DFT results

Compound; Symmetry; Theory; Remark; Result
cubic Zr3Al; Pm-3m, no. 221; DFT (PBE); -; "unit cell volume 84.08 Å³; number of atoms in the cell 4"
cubic ZrNi2Zn; Fm-3m, no. 225; DFT (r2SCAN); -; "unit cell volume 221.3 Å³; number of atoms in the cell 16; volume per atom 13.83 Å³"
trigonal MgTlO6I; P312, no. 149; r²SCAN+rVV10; -; "unit cell volume 108.0 Å³; number of formula units Z 1"
hexagonal BaCo2RuO5; P63mc, no. 186; r²SCAN+U; -; "unit cell volume 469.4 Å³; number of atoms in the cell 36"
Y5Si3B; P63/mcm; DFT (r2SCAN); -; unit cell volume (18 atoms) 405.0 Å³
Cu2Sb-type MnAlGe; P4/nmm; r²SCAN+rVV10; -; unit cell volume (Z = 2) 88.32 Å³
tetragonal Mg3ZnSe4; I-42m, no. 121; DFT (r2SCAN); -; "unit cell volume 405.0 Å³; number of formula units Z 2; volume per atom 25.31 Å³"
tetragonal CaCuFeP2; I-4m2, no. 119; vdW-DF2; "not the ground state; doubtful: it relaxed to a cell whose proportions differ from the given one's by over 8%"; "unit cell volume 175.6 Å³; number of formula units Z 2"
monoclinic MgPd2Pt4; C2/m, no. 12; DFT (r2SCAN); -; unit cell volume (Z = 2) 212.8 Å³
monoclinic Ca2SiO4; P21/c, no. 14; PBE+D3(BJ); -; unit cell volume (28 atoms) 379.7 Å³
orthorhombic CoNiGeSi; Pmm2, no. 25; DFT (PBEsol); -; "unit cell volume 47.31 Å³; number of atoms in the cell 4; volume per atom 11.83 Å³"
rhombohedral Mg2SeTe; R3m, no. 160; DFT (PBEsol); -; "unit cell volume (hexagonal axes) 355.2 Å³; number of formula units Z 3"
monoclinic K4ThSe4; C2/m, no. 12; DFT (PBEsol); -; "unit cell volume 649.8 Å³; number of atoms in the cell 18"
tetragonal SrCrFeP2; I-4m2, no. 119; hybrid DFT (HSE06); doubtful; "unit cell volume 181.5 Å³; number of formula units Z 2"
Ti5RhSb3; P63/mcm; DFT (PBEsol); -; unit cell volume (Z = 2) 314.1 Å³
trigonal In3AlP4; P3m1, no. 156; MACE-MPA-0+D3(BJ) (machine-learned potential); -; "unit cell volume 195.0 Å³; number of formula units Z 1"
Co2NiAl; Pmmm; EAM (force field); doubtful: it relaxed to a cell whose proportions differ from the given one's by over 8%; unit cell volume (Z = 1) 49.11 Å³
CsCl-type ScAl; -; DFT (r2SCAN); -; "unit cell volume (Z = 1) 38.24 Å³; volume per atom 19.12 Å³"
ZrIrSi; Pnma; r²SCAN+SOC; -; "unit cell volume 192.3 Å³; number of atoms in the cell 12"
tetragonal CdGa2; I4/mmm, no. 139; DFT (PBEsol); -; unit cell volume (6 atoms) 114.1 Å³
orthorhombic Ag2CuSn; Pmm2, no. 25; vdW-DF-cx; -; "unit cell volume (8 atoms) 138.2 Å³; volume per atom 17.27 Å³"
Mg2PdH4; I-42m; r²SCANh; -; "unit cell volume 155.3 Å³; number of atoms in the cell 14"
TaNbS4; P2/m; r²SCAN+D3(BJ); -; "unit cell volume 118.8 Å³; number of atoms in the cell 6; volume per atom 19.80 Å³"
Sr2Ta2O7; Fd-3m; PET-MAD-S 1.6 (machine-learned potential); -; "unit cell volume (88 atoms) 1207 Å³; volume per atom 13.72 Å³"